Calculated properties

AcCoO3 (C2/c); r2SCAN+U; cell volume V 961.6 Å³; number of formula units Z 16; volume per atom 12.02 Å³
ilmenite cobalt titanium trioxide; r2SCAN+U; cell volume V (hexagonal axes) 310.5 Å³; number of atoms in the cell 30
BeCu₂GeTe₄ (I4̄2m); HSE06; cell volume V (16 atoms) 412.0 Å³
Ga4PN3 (P-43m); GFN1-xTB (tight binding); cell volume V 121.8 Å³; number of atoms in the cell 8
coesite (silicon(IV) oxide); PET-MAD-S 1.6+D3(BJ) (machine-learned potential); cell volume V (48 atoms) 543.5 Å³
ordered Ba₂IrAl₀.₇₅Ga₀.₂₅ (R3m); HSE12s; cell volume V (hexagonal axes, 48 atoms) 1786 Å³; volume per atom 37.22 Å³
CaSnO₂S (P4/mmm); PBEsol; cell volume V (Z = 1) 83.95 Å³; volume per atom 16.79 Å³
VMnNi₁₄ (P4/mmm); r2SCAN; cell volume V 172.8 Å³; number of atoms in the cell 16
TeO₃ (tellurium(VI) oxide) (C2/m); rVV10; cell volume V (16 atoms) 227.9 Å³
Sr₂BiI (R3̄m); HSE06; cell volume V (hexagonal axes, Z = 3) 498.3 Å³; volume per atom 41.53 Å³
Pd (Im-3m); PBEsol; cell volume V 29.49 Å³; number of atoms in the cell 2
WMo₂Cr (P4/mmm); LDA; cell volume V (4 atoms) 56.53 Å³; volume per atom 14.13 Å³
TaNi5 (F-43m); HSE06; cell volume V (Z = 4) 276.0 Å³
CaPtGe (P2₁3); r2SCAN; cell volume V (Z = 4) 269.3 Å³; volume per atom 22.44 Å³
Rh₂PtBi₄ (Fdd2); r2SCAN; cell volume V 1331 Å³; number of formula units Z 8; volume per atom 23.77 Å³
ScOs₂Ge (Fm3̄m); r2SCAN; cell volume V 238.6 Å³; number of formula units Z 4
CsLaZnF₆ (P312); r2SCAN; cell volume V (Z = 1) 194.7 Å³
Rb3BAs2 (C2/c); MS0; cell volume V 857.5 Å³; number of formula units Z 4
Zn4SSe2Te (Pmm2); PBEsol; cell volume V 183.0 Å³; number of atoms in the cell 8; volume per atom 22.88 Å³
NbGeC₂ (P3m1); r2SCAN; cell volume V (Z = 4) 210.4 Å³
Ta₃NbW₂Cu₂ (Pmm2); PBEsol; cell volume V 125.2 Å³; number of formula units Z 1
In₆PAs₅ (Cm); MACE-MPA-0 (machine-learned potential); cell volume V (24 atoms) 699.5 Å³; volume per atom 29.15 Å³
Rb3GdSc2O6 (I-42d); r2SCAN; cell volume V (48 atoms) 965.3 Å³
HgCdTe2 (P-4m2); PBE; cell volume V 145.2 Å³; number of formula units Z 1